Formula	Symmetry	Case	Theory	Cleavage energy [J/m2]
Mo3 S3 Se7 W2	No. 8	2D sheet, number of layers: 2	PET-OMAD-S+D3(BJ) (machine-learned potential)	0.90
Ga1 Sb1 Se2 Te1	No. 8	2D sheet, 1 layer thick	PBE+D3(BJ)	0.32